First-principles data

PBEsol predicts that Al2SSe2 (Cc) (remark: doubtful: two programs disagree under PBEsol) has a conventional cell volume of 472.3 Å³ and a number of formula units Z of 4.
r2SCAN gives Pd2AuGa (P4_2/mmc) a cell volume V (Z = 4) of 247.5 Å³.
PBEsol predicts that HfZr2B6 (P6/mmm) has a volume of the conventional unit cell of 89.68 Å³ and a number of atoms in the cell of 9.
r2SCAN gives HP-clinoenstatite magnesium metasilicate a conventional cell volume of 403.6 Å³ and a number of formula units Z of 8.
PBEsol predicts that Co3Cu5 (P4/mmm) has a cell volume V (8 atoms) of 88.06 Å³ and a volume per atom of 11.01 Å³.
SCAN predicts that BVO4 (I-4) has a unit cell volume (12 atoms) of 170.1 Å³.
r2SCAN predicts that La3TlC (Pm-3m) has a cell volume (Z = 1) of 144.2 Å³.
r2SCAN+rVV10 gives Pb3Sn4S8 (C2/m) a unit cell volume (30 atoms) of 790.8 Å³.
r2SCAN predicts that LaRhH6 (R-3m) has a unit cell volume (hexagonal axes, 24 atoms) of 221.7 Å³.
r2SCAN+rVV10 gives Na2CeSn3Se6 (C2/m) a conventional cell volume (24 atoms) of 637.4 Å³.
PBEsol gives V3Cr (Immm) a conventional cell volume (8 atoms) of 99.43 Å³.
r2SCAN+D3(BJ) predicts that HfPtSe4 (P-1) has a unit cell volume (12 atoms) of 287.2 Å³.
r2SCAN predicts that Rb6Sr6Lu6Ag2SnTe7O42 (R-3) has a conventional cell volume (hexagonal axes, 210 atoms) of 2866 Å³ and a volume per atom of 13.65 Å³.
MACE-MPA-0 (machine-learned potential) predicts that Mg2Hg3STe4 (R3m) has a unit cell volume (hexagonal axes) of 1024 Å³ and a number of atoms in the cell of 30.
OFR2 predicts that Y3Lu3Al2O2 (Fmmm) has a volume of the conventional unit cell of 790.9 Å³ and a number of atoms in the cell of 40.
HISS predicts that In5Ga3N8 (Cm) has a cell volume (32 atoms) of 432.9 Å³ and a volume per atom of 13.53 Å³.
HSE06 predicts that YAlO3 (R-3c) has a unit cell volume (hexagonal axes) of 301.5 Å³ and a number of formula units Z of 6.
r2SCAN+rVV10 predicts that CsPO2S (P2_1/c) has a cell volume V (Z = 4) of 446.0 Å³.
GFN1-xTB (tight binding) predicts that In2AlGa3P6 (P1) has a conventional cell volume of 278.4 Å³, a number of formula units Z of 1 and a volume per atom of 23.20 Å³.
PBEsol+D3 predicts that KNaSr2Br6 (R3) has a unit cell volume (hexagonal axes) of 1016 Å³ and a number of formula units Z of 3.
PET-MAD-S 1.6 (machine-learned potential) gives MoTa2Nb4 (C2/m) a unit cell volume (Z = 2) of 250.4 Å³ and a volume per atom of 17.89 Å³.
HSE06 gives NaBaP (P-62m) a unit cell volume of 255.6 Å³ and a number of atoms in the cell of 9.
SG4 gives Al5Si (Cmmm) a cell volume of 188.4 Å³ and a number of atoms in the cell of 12.
r2SCAN+U+rVV10 predicts that Bi3FeO7 (P21) has a unit cell volume of 302.1 Å³, a number of atoms in the cell of 22 and a volume per atom of 13.73 Å³.
r2SCANh gives Cs2AgTlF6 (Fm-3m) a unit cell volume (40 atoms) of 766.5 Å³.
SevenNet-0 (machine-learned potential) predicts that Cs2LiBiBr6 (P4/mmm) has a conventional cell volume (10 atoms) of 384.4 Å³.
r2SCAN+D4 gives CdPSeS2 (C2/m) a volume of the unit cell of 470.7 Å³ and a number of atoms in the cell of 20.
MS-B86bl gives Pb4CdS3Se2 (R3m) a volume of the conventional unit cell (hexagonal axes, 30 atoms) of 799.3 Å³.
MACE-MPA-0+D3(BJ) (machine-learned potential) gives InGaO3 (R32) a unit cell volume (hexagonal axes, 30 atoms) of 340.5 Å³.
r2SCAN predicts that TbTh2Al7 (Cmmm) has a volume of the unit cell (20 atoms) of 429.2 Å³.
r2SCANh predicts that In(SeH)Se (Pna2_1) has a volume of the conventional unit cell (16 atoms) of 403.4 Å³.
SevenNet-0 (machine-learned potential) predicts that B31 nickel monosilicide has a unit cell volume (8 atoms) of 97.47 Å³ and a volume per atom of 12.18 Å³.